First-principles data

* RbKCa2Sb2 [P4mm]: PET-OMat-S (machine-learned potential) conventional cell volume 243.9 Å³, number of formula units Z 1
* Cu2AlGaO4 [P-3m1]: SevenNet-l3i5 (machine-learned potential) conventional cell volume (8 atoms) 86.17 Å³, volume per atom 10.77 Å³
* Tl$_2$Au$_2$SnS$_4$ [Ibam, #72]: GGA-PBEsol conventional cell volume (Z = 4) 886.9 Å³
* TlAlCl$_2$F$_4$ [C2/m, #12]: PET-MAD-S 1.6 (machine-learned potential) conventional cell volume (Z = 2) 253.5 Å³
* VPtTe$_4$ [C2/m, #12]: PBE+D3(BJ) conventional cell volume (12 atoms) 294.6 Å³
* NbRhSn [F$\bar{4}$3m, #216]: r2SCAN meta-GGA conventional cell volume 234.6 Å³, number of formula units Z 4
* Be$_2$HgZnS$_4$ [Cm, #8]: MACE-MPA-0 (machine-learned potential) conventional cell volume 299.4 Å³, number of atoms in the cell 16
* ErPd2Si2 [I4/mmm]: r2SCAN meta-GGA conventional cell volume 167.1 Å³, number of atoms in the cell 10